{"formula": "TiTaCrCo", "sg": "F-43m", "xc": "r²SCAN", "CIE L*": 81, "redness (a*)": -2, "CIELAB b*": 0.00, "chroma in the CIE L*a*b* colour space": 2}
{"formula": "intermetallic Y4RuRh", "sg": "C2/c", "xc": "r²SCAN", "NN Y–Rh separation [Å]": 2.82, "NN Y–Ru separation [Å]": 2.82}
{"formula": "Fe0.6Co0.29Nb0.11 glass", "xc": "r²SCAN", "remark": "a learned potential made the glass; some cells are partly ordered", "material density [g cm⁻³]": 8.17}
{"formula": "intermetallic Ti8VGa2", "sg": "Immm", "xc": "r²SCAN", "maximum ρλ over the transport axes [×10⁻¹⁶ Ω m²]": 47.4}
{"formula": "hafnium niobium boride (Hf3Nb2B6)", "sg": "Cmmm", "xc": "r²SCAN", "Hf 5d orbital occupancy per atom": 3.0, "Hf 5d-band center vs. E_F (occupied states) [eV]": -2.89, "Nb 4d orbital occupancy per atom": 4.1, "Nb 4d-band center vs. E_F (occupied states) [eV]": -2.54, "B 2p orbital occupancy per atom": 2.5, "B 2p-band center vs. E_F (occupied states) [eV]": -4.05}
{"formula": "U4Co4GaAl", "sg": "P2/m", "xc": "r²SCAN", "heat of formation [eV/atom]": -0.3}
{"formula": "Ba7Cr(BO3)6", "sg": "P-1", "xc": "r²SCAN+U", "remark": "without LO-TO splitting", "highest Γ-point phonon frequency [cm-1]": 1316}
{"formula": "intermetallic MgCuGa5", "sg": "P4/mmm", "xc": "r²SCAN", "bulk modulus [GPa]": 69}
{"formula": "intermetallic Fe7Co", "sg": "R-3m", "case": "(10-11) surface plane, top layer Fe, then Fe, Fe, Fe and Co", "xc": "r²SCAN", "work function [eV]": 3.9}
{"formula": "La2Mn4GeSiC2", "sg": "Amm2", "case": "double counting: fixed, bands: r2scan, kelvin: 600", "xc": "r²SCAN+DMFT at 600 K with a fixed double counting, paramagnetic", "calculated paramagnetic-phase band gap from dynamical mean-field theory [eV]": 0.0}
{"formula": "tin oxide (Sn3O4)", "sg": "P2_1/c", "xc": "r²SCAN+rVV10 and r²SCAN", "dominant Raman mode frequency [cm-1]": 172, "percent area of the most intense Raman band": 42, "scattering efficiency of the strongest Raman line [×10⁻⁹ per cm per sr]": 1700, "Raman scattering efficiency dS/dΩ summed over all modes [×10⁻⁹ per cm per sr]": 4200, "average high-frequency dielectric constant ε_∞": 5.61}
{"formula": "intermetallic Mg2Pd3Sn3", "sg": "P6_3/mcm", "xc": "r²SCAN", "ε_1 at 633 nm": -9.1, "ε″(633 nm)": 24}
{"formula": "Chevrel-phase NaMo6Se8", "xc": "r²SCAN", "average Na Bader charge [e]": 0.88, "average Mo Bader charge [e]": 0.87, "average Se Bader charge [e]": -0.76}
{"formula": "RuRh2IrGa4", "sg": "R-3m", "xc": "r²SCAN", "bulk modulus [GPa]": 226}
{"formula": "CaSn(BO3)2", "sg": "R-3", "case": "Ca on Sn's site", "xc": "r²SCAN with HSE06 band edges", "remark": "further charges may be stable", "FWHM at 300 K of the luminescence from electron capture by a centre of charge -1 [eV]": 0.82}
{"formula": "intermetallic La4Mg3Pd", "sg": "P4/mmm", "xc": "r²SCAN", "cell volume per atom [Å³/atom]": 30}
{"formula": "Cu2Hg2SF6", "sg": "Fd-3m", "xc": "r²SCAN", "free-carrier plasma energy without interband screening [eV]": 1.20, "lowest plasmon energy ħω_pl [eV]": 1.05, "transparency bandwidth above the plasmon resonance [eV]": 2.84, "solar energy absorption of an opaque layer [%]": 82, "VLT (10 nm film) [%]": 93, "mean imaginary part of the interband dielectric function from 800 to 2500 nm": 0.96}
{"formula": "thallium yttrium vanadium chloride (TlYVCl6)", "sg": "P-31c", "xc": "r²SCAN+U+rVV10 shifted to the HSE06 gap", "photon energy at which the direct absorption coefficient reaches 1 μm⁻¹ [eV]": 4.08, "calculated offset of the absorption onset above the band gap [eV]": 0.06, "photon energy at which the direct absorption coefficient reaches 10 μm⁻¹ [eV]": 5.92, "coefficient of direct absorption for 589 nm light [per μm]": 0.00, "ideal solar cell efficiency for a 0.5 μm thick absorber with direct absorption only [%]": 0.0}
{"formula": "strontium vanadium oxide (Sr2V2O7)", "sg": "C2/m", "case": "Cl-on-O substitution (Cl_O), site 2c at 0 0 0.5, in the growth that favours it most", "xc": "r²SCAN with HSE06 band edges", "remark": "further charges may be stable", "defect formation energy with E_F halfway between the VBM and CBM [eV]": 1.66}
{"formula": "strontium palladium germanide (SrPdGe)", "sg": "P2_1/c", "xc": "r²SCAN", "remark": "metallic, and in good metals electrons carry most of the heat", "B/G": 2.22, "longitudinal speed of sound [km/s]": 3.66, "v_t [km/s]": 1.94, "mean sound speed [km/s]": 2.17, "θ_Debye [K]": 225, "minimum phonon thermal conductivity [W/(m K)]": 0.51}
{"formula": "beta-Nb2C", "sg": "P-31m", "xc": "MACE-MPA-0 (machine-learned potential)", "cell volume per atom [Å³/atom]": 14}
{"formula": "Ti2I3Cl", "sg": "Pmn2_1", "xc": "r²SCAN+U+rVV10", "magnitude of the Ti spin magnetic moment with spin-orbit coupling [Bohr magnetons]": 1.57}
{"formula": "trigonal SnS2 (0001)/cubic PbS (111) junction", "xc": "r²SCAN+rVV10 with HSE06 band edges", "valence band offset E_v(SnS2) − E_v(PbS) [eV]": -2.17}
{"formula": "Cs2K2IrO4", "sg": "C2/m", "xc": "r²SCAN", "absolute value of the nuclear quadrupole coupling constant of potassium [MHz]": 5.88, "highest zero-field quadrupole resonance frequency of the K nuclei [MHz]": 3.10, "oxygen electric field gradient (V_zz) [×10²¹ V/m²]": -7.33, "absolute value of the nuclear quadrupole coupling constant of oxygen [MHz]": 4.54, "highest zero-field quadrupole resonance frequency of the O nuclei [MHz]": 1.36}